compound, symmetry, functional, result
Ba2Pd3Sn4Ge, P-4m2, r²SCAN, real part of the dielectric function at 633 nm -7.8; absorptive part ε2 of the complex permittivity for 633 nm light 12
Sc5SbAs4, Immm, PET-OMAD-S (machine-learned potential), lowest optical phonon frequency at Γ (imaginary shown as negative) 65.06 cm⁻¹
Mn3Fe(PO4)4, Pm, r2SCAN+U, theoretical bandgap energy 1.36 eV
Ba6MgAg3, P21/m, r²SCAN, ΔEf -0.11 eV/atom